DFT results

At the r²SCAN+rVV10 level, CO<sub>2</sub> (space group P4<sub>2</sub>/mnm, No. 136) shows an average phonon frequency of the C atoms of 923 cm-1 and an average phonon frequency of the O atoms of 470 cm-1.
According to r²SCAN+U, MoInMnF<sub>6</sub> (space group P-31c, No. 163) has an average phonon frequency of the Mn atoms of 195 cm-1, an average phonon frequency of the In atoms of 54 cm-1, an average phonon frequency of the Mo atoms of 219 cm-1 and an average phonon frequency of the F atoms of 263 cm-1.
According to r2SCAN meta-GGA, TeO2 (space group Fdd2) has an average phonon frequency of the Te atoms of 170 cm-1 and an average phonon frequency of the O atoms of 415 cm-1.
According to r2SCAN meta-GGA, Gd<sub>2</sub>MoO<sub>12</sub>Se<sub>3</sub> (space group P-1, No. 2) has an average phonon frequency of the Gd atoms of 131 cm-1, an average phonon frequency of the Mo atoms of 287 cm-1, an average phonon frequency of the Se atoms of 263 cm-1 and an average phonon frequency of the O atoms of 435 cm-1.
At the r2SCAN meta-GGA level, RuGaSbO<sub>6</sub> (space group P4<sub>2</sub>nm, No. 102) shows an average phonon frequency of the Ga atoms of 228 cm-1, an average phonon frequency of the Ru atoms of 275 cm-1, an average phonon frequency of the Sb atoms of 235 cm-1 and an average phonon frequency of the O atoms of 490 cm-1.
At the r2SCAN meta-GGA level, CaMgVO4F (space group C2/c) shows an average phonon frequency of the Ca atoms of 183 cm-1, an average phonon frequency of the Mg atoms of 337 cm-1, an average phonon frequency of the V atoms of 428 cm-1, an average phonon frequency of the O atoms of 437 cm-1 and an average phonon frequency of the F atoms of 326 cm-1.
At the r2SCAN meta-GGA level, NbIrBa<sub>2</sub>O<sub>6</sub> (space group Fm-3m, No. 225) shows an average phonon frequency of the Ba atoms of 113 cm-1, an average phonon frequency of the Ir atoms of 185 cm-1, an average phonon frequency of the Nb atoms of 260 cm-1 and an average phonon frequency of the O atoms of 421 cm-1.
According to r²SCAN+U, Fe3TeO8 (space group P2) has an average phonon frequency of the Fe atoms of 253 cm-1, an average phonon frequency of the Te atoms of 247 cm-1 and an average phonon frequency of the O atoms of 449 cm-1.
According to r2SCAN meta-GGA, ZrCs<sub>2</sub>F<sub>6</sub> (space group P-3m1, No. 164) has an average phonon frequency of the Cs atoms of 61 cm-1, an average phonon frequency of the Zr atoms of 232 cm-1 and an average phonon frequency of the F atoms of 248 cm-1.
According to r2SCAN meta-GGA, BiY<sub>3</sub>O<sub>7</sub> (space group Cmcm, No. 63) has an average phonon frequency of the Y atoms of 174 cm-1, an average phonon frequency of the Bi atoms of 169 cm-1 and an average phonon frequency of the O atoms of 400 cm-1.
According to r²SCAN+U, CoV5O12 (space group P1) has an average phonon frequency of the Co atoms of 185 cm-1, an average phonon frequency of the V atoms of 363 cm-1 and an average phonon frequency of the O atoms of 414 cm-1.
At the r2SCAN meta-GGA level, TbNaS<sub>2</sub> (space group R-3m, No. 166) shows an average phonon frequency of the Na atoms of 150 cm-1, an average phonon frequency of the Tb atoms of 109 cm-1 and an average phonon frequency of the S atoms of 225 cm-1.
At the r²SCAN+U level, FeSeO<sub>3</sub>F (space group P2<sub>1</sub>/c, No. 14) shows an average phonon frequency of the Fe atoms of 254 cm-1, an average phonon frequency of the Se atoms of 254 cm-1, an average phonon frequency of the O atoms of 437 cm-1 and an average phonon frequency of the F atoms of 302 cm-1.
At the r²SCAN+rVV10 level, KSmSe2 (space group R-3m) shows an average phonon frequency of the K atoms of 124 cm-1, an average phonon frequency of the Sm atoms of 105 cm-1 and an average phonon frequency of the Se atoms of 130 cm-1.
At the r2SCAN meta-GGA level, CuRbC<sub>2</sub> (space group P4<sub>2</sub>/mmc, No. 131) shows an average phonon frequency of the Rb atoms of 65 cm-1, an average phonon frequency of the Cu atoms of 162 cm-1 and an average phonon frequency of the C atoms of 625 cm-1.
At the r2SCAN meta-GGA level, Cs<sub>3</sub>PO<sub>4</sub> (space group Pnma, No. 62) shows an average phonon frequency of the Cs atoms of 67 cm-1, an average phonon frequency of the P atoms of 611 cm-1 and an average phonon frequency of the O atoms of 432 cm-1.
At the r²SCAN+U level, RuMnBi<sub>2</sub>O<sub>8</sub> (space group Cmmm, No. 65) shows an average phonon frequency of the Bi atoms of 133 cm-1, an average phonon frequency of the Mn atoms of 233 cm-1, an average phonon frequency of the Ru atoms of 235 cm-1 and an average phonon frequency of the O atoms of 376 cm-1.
According to r2SCAN meta-GGA, spinel CdCr2S4 (space group Fd-3m) has an average phonon frequency of the Cd atoms of 110 cm-1, an average phonon frequency of the Cr atoms of 235 cm-1 and an average phonon frequency of the S atoms of 271 cm-1.
According to r²SCAN+rVV10, Cs3In2Cl9 (space group R-3c) has an average phonon frequency of the Cs atoms of 54 cm-1, an average phonon frequency of the In atoms of 131 cm-1 and an average phonon frequency of the Cl atoms of 158 cm-1.
At the r2SCAN meta-GGA level, CuMgLaP<sub>2</sub> (space group P3m1, No. 156) shows an average phonon frequency of the La atoms of 116 cm-1, an average phonon frequency of the Mg atoms of 259 cm-1, an average phonon frequency of the Cu atoms of 95 cm-1 and an average phonon frequency of the P atoms of 253 cm-1.
According to r²SCAN+rVV10, Mn<sub>2</sub>SrSb<sub>2</sub> (space group P-3m1, No. 164) has an average phonon frequency of the Sr atoms of 108 cm-1, an average phonon frequency of the Mn atoms of 151 cm-1 and an average phonon frequency of the Sb atoms of 113 cm-1.
At the r2SCAN meta-GGA level, SnLa (space group Cmcm, No. 63) shows an average phonon frequency of the La atoms of 97 cm-1 and an average phonon frequency of the Sn atoms of 100 cm-1.
At the r2SCAN meta-GGA level, La3ONS2 (space group C2/m) shows an average phonon frequency of the La atoms of 129 cm-1, an average phonon frequency of the O atoms of 340 cm-1, an average phonon frequency of the N atoms of 412 cm-1 and an average phonon frequency of the S atoms of 197 cm-1.
According to r²SCAN+U, MnInGaO4 (space group Imma) has an average phonon frequency of the Mn atoms of 198 cm-1, an average phonon frequency of the In atoms of 178 cm-1, an average phonon frequency of the Ga atoms of 236 cm-1 and an average phonon frequency of the O atoms of 430 cm-1.